DFT results

Ag₂In₂SeS₃ [C2, monoclinic], H interstitial, growth conditions most conducive to defect formation by r²SCAN+rVV10 with HSE06 band edges -> energy of formation for net charge +1 with the electron chemical potential at the VBM 0.41 eV, energy of formation for net charge 0 with the electron chemical potential at the VBM 1.74 eV, energy of formation for net charge -1 with the electron chemical potential at the VBM 3.24 eV
BaAl₄S₇ [Pmn2₁, orthorhombic], Ba-site Eu, growth conditions most conducive to defect formation by r²SCAN with HSE06 band edges (remark: further charges may be stable) -> energy of formation for net charge 0 with the electron chemical potential at the VBM 0.50 eV, energy of formation for net charge -1 with the electron chemical potential at the VBM 4.90 eV
chalcopyrite copper aluminum disulfide, Al self-interstitial, growth conditions most conducive to defect formation by r²SCAN with HSE06 band edges -> energy of formation for net charge +1 with the electron chemical potential at the VBM 2.97 eV, energy of formation for net charge 0 with the electron chemical potential at the VBM 5.32 eV, energy of formation for net charge -1 with the electron chemical potential at the VBM 8.42 eV, energy of formation for net charge -2 with the electron chemical potential at the VBM 11.68 eV
CdZn₃Se₄ [P4̄3m, cubic], Cd vacancy, growth conditions most conducive to defect formation by r²SCAN with HSE06 band edges (remark: further charges may be stable) -> energy of formation for net charge +2 with the electron chemical potential at the VBM 1.53 eV, energy of formation for net charge 0 with the electron chemical potential at the VBM 2.09 eV, energy of formation for net charge -1 with the electron chemical potential at the VBM 2.40 eV, energy of formation for net charge -2 with the electron chemical potential at the VBM 3.41 eV
KPt₂S₃ [R3̄m, rhombohedral], S-site P, growth conditions most conducive to defect formation by r²SCAN with HSE06 band edges -> energy of formation for net charge +1 with the electron chemical potential at the VBM 0.54 eV, energy of formation for net charge 0 with the electron chemical potential at the VBM 1.24 eV, energy of formation for net charge -1 with the electron chemical potential at the VBM 2.51 eV
Ga₃AlN₄ [Cm, monoclinic], Al-site Si, growth conditions most conducive to defect formation by r²SCAN with HSE06 band edges (remark: further charges may be stable) -> energy of formation for net charge +1 with the electron chemical potential at the VBM -2.18 eV, energy of formation for net charge 0 with the electron chemical potential at the VBM 1.51 eV
AgZnGaTe₃ [Cm, monoclinic], Ga-site Si, growth conditions most conducive to defect formation by r²SCAN+rVV10 with HSE06 band edges -> energy of formation for net charge +1 with the electron chemical potential at the VBM 0.34 eV, energy of formation for net charge 0 with the electron chemical potential at the VBM 1.19 eV, energy of formation for net charge -1 with the electron chemical potential at the VBM 2.36 eV
MgBeSi2P4 [I-4], Mg vacancy, in the growth that favours it most by r²SCAN with HSE06 band edges (remark: further charges may be stable) -> energy of formation for net charge +3 with the electron chemical potential at the VBM 0.74 eV, energy of formation for net charge +2 with the electron chemical potential at the VBM 1.10 eV, energy of formation for net charge +1 with the electron chemical potential at the VBM 2.01 eV, energy of formation for net charge 0 with the electron chemical potential at the VBM 2.55 eV, energy of formation for net charge -1 with the electron chemical potential at the VBM 3.25 eV, energy of formation for net charge -2 with the electron chemical potential at the VBM 4.53 eV
HfZr3O8 [I-42m], Al on Zr's site, site 2b at 0 0 0.5, in the growth that favours it most by r²SCAN with HSE06 band edges -> energy of formation for net charge +3 with the electron chemical potential at the VBM -1.30 eV, energy of formation for net charge 0 with the electron chemical potential at the VBM 2.55 eV, energy of formation for net charge -1 with the electron chemical potential at the VBM 3.52 eV
AgCuHgSiS₄ [I4̄, tetragonal], Cu-site Mg, growth conditions most conducive to defect formation by r²SCAN with HSE06 band edges -> energy of formation for net charge +1 with the electron chemical potential at the VBM -0.39 eV, energy of formation for net charge 0 with the electron chemical potential at the VBM 1.06 eV
Li5TaO5 [C2/m], C on O's site, site 2d at 0 0.5 0.5, in the growth that favours it most by r²SCAN with HSE06 band edges (remark: further charges may be stable) -> energy of formation for net charge -2 with the electron chemical potential at the VBM 10.15 eV
Hf2N2S [Immm], Hf vacancy, in the growth that favours it most by r²SCAN with HSE06 band edges -> energy of formation for net charge +2 with the electron chemical potential at the VBM 4.66 eV, energy of formation for net charge +1 with the electron chemical potential at the VBM 6.19 eV, energy of formation for net charge 0 with the electron chemical potential at the VBM 7.23 eV, energy of formation for net charge -3 with the electron chemical potential at the VBM 10.33 eV, energy of formation for net charge -4 with the electron chemical potential at the VBM 11.08 eV
Ba₂CaBi₂ [Cmc2₁, orthorhombic], Ca-site Co, growth conditions most conducive to defect formation by r²SCAN+rVV10 with HSE06 band edges -> energy of formation for net charge +3 with the electron chemical potential at the VBM 2.57 eV, energy of formation for net charge +2 with the electron chemical potential at the VBM 2.21 eV, energy of formation for net charge +1 with the electron chemical potential at the VBM 2.15 eV, energy of formation for net charge 0 with the electron chemical potential at the VBM 2.23 eV, energy of formation for net charge -1 with the electron chemical potential at the VBM 3.04 eV
BaAsSe₃ [P2₁/c, monoclinic], Se-site Br, Wyckoff position 4e (0.13, 0.19, 0.95), at the chemical potential limit most favorable to the defect by r²SCAN+rVV10 with HSE06 band edges (remark: further charges may be stable) -> energy of formation for net charge +1 with the electron chemical potential at the VBM 0.08 eV, energy of formation for net charge 0 with the electron chemical potential at the VBM 1.26 eV, energy of formation for net charge -1 with the electron chemical potential at the VBM 2.44 eV
norsethite barium magnesium carbonate [R3̄c, rhombohedral], Ba self-interstitial, growth conditions most conducive to defect formation by r²SCAN with HSE06 band edges (remark: further charges may be stable) -> energy of formation for net charge +2 with the electron chemical potential at the VBM 0.23 eV, energy of formation for net charge +1 with the electron chemical potential at the VBM 4.30 eV
monocalcium aluminate (CaAl₂O₄) [P2₁/m, monoclinic], Al on the Ca site, growth conditions most conducive to defect formation by r²SCAN with HSE06 band edges -> energy of formation for net charge +1 with the electron chemical potential at the VBM -1.48 eV, energy of formation for net charge 0 with the electron chemical potential at the VBM 3.41 eV, energy of formation for net charge -1 with the electron chemical potential at the VBM 8.76 eV, energy of formation for net charge -2 with the electron chemical potential at the VBM 15.31 eV, energy of formation for net charge -3 with the electron chemical potential at the VBM 22.67 eV
NaCuTiS₃ [Pnma, orthorhombic], Cu-site Mg, growth conditions most conducive to defect formation by r²SCAN with HSE06 band edges -> energy of formation for net charge +1 with the electron chemical potential at the VBM 0.56 eV, energy of formation for net charge 0 with the electron chemical potential at the VBM 1.39 eV
1T-titanium disulfide, H interstitial, growth conditions most conducive to defect formation by r²SCAN+rVV10 with HSE06 band edges -> energy of formation for net charge +1 with the electron chemical potential at the VBM 0.42 eV, energy of formation for net charge 0 with the electron chemical potential at the VBM 1.04 eV
enargite (Cu₃AsS₄), S-site F, 2a (0, 0.83, 0.86), allowed μi giving the lowest defect ΔHf by r²SCAN with HSE06 band edges (remark: further charges may be stable) -> energy of formation for net charge -1 with the electron chemical potential at the VBM 1.27 eV
lithium metaborate (LiBO₂) [I4̄2d, tetragonal], O-site C, growth conditions most conducive to defect formation by r²SCAN with HSE06 band edges -> energy of formation for net charge +4 with the electron chemical potential at the VBM -4.16 eV, energy of formation for net charge +3 with the electron chemical potential at the VBM -2.50 eV, energy of formation for net charge +1 with the electron chemical potential at the VBM 1.09 eV, energy of formation for net charge -1 with the electron chemical potential at the VBM 8.96 eV, energy of formation for net charge -2 with the electron chemical potential at the VBM 15.24 eV
GaO [P41212], N on O's site, in the growth that favours it most by r²SCAN with HSE06 band edges (remark: further charges may be stable) -> energy of formation for net charge 0 with the electron chemical potential at the VBM 2.38 eV, energy of formation for net charge -1 with the electron chemical potential at the VBM 4.06 eV
Ga₇Se₁₀ [R32, rhombohedral], Se-site Br, 9d (0.59, 0, 0), at the defect's most favourable chemical potentials by r²SCAN+rVV10 with HSE06 band edges (remark: further charges may be stable) -> energy of formation for net charge +1 with the electron chemical potential at the VBM -0.56 eV, energy of formation for net charge 0 with the electron chemical potential at the VBM 1.29 eV, energy of formation for net charge -1 with the electron chemical potential at the VBM 3.11 eV
wolframite indium tantalate [P2/c, monoclinic], Ta self-interstitial, growth conditions most conducive to defect formation by r²SCAN with HSE06 band edges (remark: further charges may be stable) -> energy of formation for net charge +5 with the electron chemical potential at the VBM -11.93 eV, energy of formation for net charge +4 with the electron chemical potential at the VBM -8.77 eV, energy of formation for net charge +3 with the electron chemical potential at the VBM -5.71 eV, energy of formation for net charge +1 with the electron chemical potential at the VBM 2.23 eV, energy of formation for net charge 0 with the electron chemical potential at the VBM 6.69 eV
BaRh₂Si₉ [C2/c, monoclinic], Si-site N, 8f (0.0, 0.34, 0.52), growth conditions giving the lowest defect formation energy by r²SCAN with HSE06 band edges -> energy of formation for net charge -1 with the electron chemical potential at the VBM 3.27 eV
iridium triarsenide (IrAs₃) [Im3̄, cubic], As-site Ge, growth conditions most conducive to defect formation by r²SCAN with HSE06 band edges (remark: Its formation energy is below zero at every Fermi level, so either the crystal takes up this defect in bulk, or a competing phase that would limit it isn't listed) -> energy of formation for net charge 0 with the electron chemical potential at the VBM -0.22 eV, energy of formation for net charge -1 with the electron chemical potential at the VBM -0.21 eV
BiCdS2Br [C2/m], interstitial H, in the growth that favours it most by r²SCAN with HSE06 band edges (remark: further charges may be stable) -> energy of formation for net charge +1 with the electron chemical potential at the VBM -0.28 eV, energy of formation for net charge 0 with the electron chemical potential at the VBM 1.95 eV, energy of formation for net charge -1 with the electron chemical potential at the VBM 4.08 eV
SrBi2Nb2O9 [Cmc21], Sr vacancy, in the growth that favours it most by r²SCAN with HSE06 band edges (remark: further charges may be stable) -> energy of formation for net charge +4 with the electron chemical potential at the VBM 1.27 eV, energy of formation for net charge +3 with the electron chemical potential at the VBM 0.85 eV, energy of formation for net charge +2 with the electron chemical potential at the VBM 1.47 eV, energy of formation for net charge +1 with the electron chemical potential at the VBM 2.44 eV, energy of formation for net charge 0 with the electron chemical potential at the VBM 3.64 eV, energy of formation for net charge -2 with the electron chemical potential at the VBM 4.99 eV
K₂Mg₂AsP [P4mm, tetragonal], Mg-site Co, growth conditions most conducive to defect formation by r²SCAN+rVV10 with HSE06 band edges -> energy of formation for net charge +3 with the electron chemical potential at the VBM 1.48 eV, energy of formation for net charge +2 with the electron chemical potential at the VBM 0.97 eV, energy of formation for net charge +1 with the electron chemical potential at the VBM 0.80 eV, energy of formation for net charge 0 with the electron chemical potential at the VBM 1.11 eV, energy of formation for net charge -1 with the electron chemical potential at the VBM 2.82 eV
double perovskite barium indium tantalate, H interstitial, growth conditions most conducive to defect formation by r²SCAN with HSE06 band edges (remark: further charges may be stable) -> energy of formation for net charge +1 with the electron chemical potential at the VBM -1.39 eV, energy of formation for net charge -1 with the electron chemical potential at the VBM 6.76 eV
skutterudite Co₂Ge₃S₃, S-site Cl, 18f (0.05, 0.45, 0.1), growth conditions giving the lowest defect formation energy by r²SCAN with HSE06 band edges (remark: further charges may be stable) -> energy of formation for net charge +1 with the electron chemical potential at the VBM 0.80 eV, energy of formation for net charge 0 with the electron chemical potential at the VBM 1.94 eV
Sb₂Te₂S [R3̄m, rhombohedral], S self-interstitial, growth conditions most conducive to defect formation by r²SCAN+rVV10 with HSE06 band edges -> energy of formation for net charge +2 with the electron chemical potential at the VBM 1.93 eV, energy of formation for net charge +1 with the electron chemical potential at the VBM 2.14 eV, energy of formation for net charge 0 with the electron chemical potential at the VBM 1.98 eV, energy of formation for net charge -1 with the electron chemical potential at the VBM 2.78 eV, energy of formation for net charge -2 with the electron chemical potential at the VBM 3.37 eV
tin disulfide (SnS₂) [Fd3̄m, cubic], S-site O, growth conditions most conducive to defect formation by r²SCAN with HSE06 band edges -> energy of formation for net charge +2 with the electron chemical potential at the VBM 0.28 eV, energy of formation for net charge +1 with the electron chemical potential at the VBM 0.45 eV, energy of formation for net charge 0 with the electron chemical potential at the VBM 0.69 eV, energy of formation for net charge -1 with the electron chemical potential at the VBM 3.19 eV, energy of formation for net charge -2 with the electron chemical potential at the VBM 5.82 eV